WC run on ReMnPt4Ga2 [R-3m] (remark: another spin order may be lower) finished: total spin moment = 4.94 μB/formula unit